{"compound": "Pb3SnSe4", "space_group": "P4/mmm", "method": "DFT-HSE06", "conventional cell volume (Z = 1) [Å³]": 231.0}